First-principles data

Crystal; Symmetry; System; Functional; Result
cubic MnCoRhGa intermetallic; F-43m, No. 216; -; r2SCAN; volume 12.8 Å³/atom
monoclinic potassium thallium bromide (K3TlBr6); P2_1/c, No. 14; -; r2SCAN+rVV10 shifted to the HSE06 gap; "onset of direct absorption at 1 per μm 3.00 eV; calculated onset above band gap 0.09 eV; onset of direct absorption at 10 per μm 3.12 eV; direct absorption at 589 nm 0.00 per μm; efficiency of an ideal solar cell 0.5 μm thick by direct absorption 4.5 %"
Fe5Al4Si; P4/mmm; -; PBEsol; net moment 0.24 μB/atom
monoclinic Pt3SSe2Te3; Cm, No. 8; 2D form, 1L; rVV10; cleavage energy 0.63 J/m2
Ti3Al(10-10) [P6_3/mmc]/TiO2(101) [I4_1/amd]; -; -; r2SCAN+rVV10; "shortest distance across 1.94 Å; interface dipole -1.55 eV"
GeO2(10-10) [P3_121]/Ta3N5(001) [Cmcm], coincidence cell 2; -; -; r2SCAN+rVV10; shortest distance across 1.81 Å
cubic TmHg intermetallic; Pm-3m, No. 221; -; r2SCAN; "strongest Raman line efficiency 0 ×10⁻⁹ per cm per sr; total Raman efficiency 0 ×10⁻⁹ per cm per sr"
orthorhombic bismuth iridium oxide (Bi3IrO7); Cmcm, No. 63; -; r2SCAN; "nearest neighbours (Ir–O) 1.98 Å; nearest neighbours (Bi–O) 2.26 Å"